Simulation summary

We ran GFN1-xTB (tight binding) on ordered In0.4Ga0.6As (space group Cm) and found that its elastic Debye temperature is 239.6 K.
When HfPt2Cu (space group P4/mmm) is calculated with PBEsol, the elastic Debye temperature is 265.2 K.